Calculated properties

amorphous Hf50Lu39Si11 oxynitride with 13% N by r²SCAN+rVV10 (remark: a learned potential made the glass) -> mass density ρm 8.92 g/cm3